DFT results

* GaMgRu [#47]: vdW-DF-C09 lowest optical phonon frequency at Γ (imaginary shown as negative) 142.7 cm-1
* MgSn2Y2 [#71]: r2SCAN CIE 1976 lightness 74, CIELAB a* 1, CIE 1976 b* coordinate 3, chroma (C*_ab) 3
* BiRb2S4Y [#10]: r²SCAN+rVV10 average volume per atom 27.7 A^3/atom
* As3BaNi3 [#223]: r2SCAN optical absorption per unit volume of a small spherical particle in water between 400 and 700 nm 39 μm²/μm³, optical absorption per unit volume of a small spherical particle in water between 700 and 1350 nm 4.0 μm²/μm³